compound, symmetry, functional, result
Zr4Ta2C5, "C2/m, no. 12", HSE06, unit cell volume 292.5 Å³; number of atoms in the cell 22
ScLa2, I4/mmm, LDA, unit cell volume (6 atoms) 174.0 Å³
NaCl-type TmN, -, SevenNet-l3i5 (machine-learned potential), unit cell volume 111.3 Å³; number of atoms in the cell 8; volume per atom 13.92 Å³
MgPtO3, P21/c, r²SCAN, unit cell volume (20 atoms) 206.0 Å³
tetragonal Mg2TiO4, -, AM05, unit cell volume 301.1 Å³; number of atoms in the cell 28; volume per atom 10.75 Å³
CsRbLi3I5, "Cm, no. 8", BEEF-vdW, unit cell volume (20 atoms) 798.4 Å³
Y2Rh2Ag, "P4/mbm, no. 127", r²SCAN, unit cell volume (Z = 2) 203.0 Å³
fergusonite YNbO4, -, PBEsol, unit cell volume (Z = 4) 289.9 Å³
Ba3BeN2O, "P4/mmm, no. 123", r²SCANh, unit cell volume 144.2 Å³; number of formula units Z 1
In2GaAlAs4, "I-4, no. 82", PET-OMat-S (machine-learned potential), unit cell volume 423.1 Å³; number of formula units Z 2; volume per atom 26.45 Å³
Hg4P6N12O, "I-43m, no. 217", PBEsol, unit cell volume (46 atoms) 596.1 Å³
BaSiN2, "Cmce, no. 64", r²SCAN, unit cell volume (Z = 8) 487.7 Å³
ScIn2AlO6, R3, PBEsol, unit cell volume (hexagonal axes) 339.1 Å³; number of atoms in the cell 30
Ti, Im-3m, r²SCAN, unit cell volume (2 atoms) 34.42 Å³; volume per atom 17.21 Å³
GeS, "P63mc, no. 186", rVV10, unit cell volume 93.03 Å³; number of formula units Z 2
Nb3Hf2Ta3C8, P2/m, MACE-MPA-0 (machine-learned potential), unit cell volume 185.1 Å³; number of formula units Z 1
Cs3MnFeS4, P1, PBE, unit cell volume 310.9 Å³; number of atoms in the cell 9
MgLi2SiS4, "Ama2, no. 40", PET-OMat-S (machine-learned potential), unit cell volume 674.1 Å³; number of formula units Z 4
DyTa3S6, "P6322, no. 182", r²SCAN, unit cell volume (Z = 2) 399.6 Å³
CsRbAu2SSe, "Amm2, no. 38", PET-MAD-S 1.6+D3(BJ) (machine-learned potential), unit cell volume (12 atoms) 425.3 Å³
Ga4BP5, "R3m, no. 160", HSE06, "unit cell volume (hexagonal axes, 30 atoms) 558.5 Å³"
HgO, Pccn, r²SCAN+rVV10, unit cell volume (Z = 4) 132.5 Å³
WCr2PtC, P4/mmm, MACE-MPA-0 (machine-learned potential), unit cell volume (5 atoms) 62.92 Å³
rhombohedral BaTiO3, "R3m, no. 160", PBE, "unit cell volume (hexagonal axes, 15 atoms) 202.3 Å³; volume per atom 13.48 Å³"
PdGaAl, "P4/nmm, no. 129", r²SCAN, unit cell volume 103.0 Å³; number of atoms in the cell 6
trigonal LiNbO3, -, MACE-MPA-0 (machine-learned potential), unit cell volume (hexagonal axes) 335.5 Å³; number of atoms in the cell 30
Sr2PdPtH8, "C2/m, no. 12", PBEsol, unit cell volume 283.9 Å³; number of atoms in the cell 24
ScZrIr2, "P4/mmm, no. 123", LDA, unit cell volume 65.66 Å³; number of formula units Z 1
wurtzite BeSe, "P63mc, no. 186", PBE, unit cell volume (Z = 2) 69.77 Å³
NaCeS2, "R-3m, no. 166", LDA, unit cell volume (hexagonal axes) 271.5 Å³; number of atoms in the cell 12
Ti6PdIn, "Pm-3, no. 200", r²SCAN, unit cell volume 135.6 Å³; number of formula units Z 1
Li3Bi2Te, "P4/nmm, no. 129", r²SCAN+rVV10, unit cell volume (Z = 2) 306.1 Å³; volume per atom 25.51 Å³